* tetragonal Cu6PtZn (P4/mmm), neutral Cu vacancy (V_Cu) (site 2 of 2), relative to the pure elements, supercell of 32 atoms: r2SCAN+D3(BJ)-ATM+SOC (remark: doubtful: it includes the strain energy of another functional's geometry) formation enthalpy 1.18 eV